* kieserite (MgSO4·H2O), Cu substituting for Mg (Cu_Mg): HSE06 E(+1/0) - E_VBM 0.32 eV, E_CBM - E(+1/0) 7.35 eV, E(0/-1) - E_VBM 4.38 eV, E_CBM - E(0/-1) 3.29 eV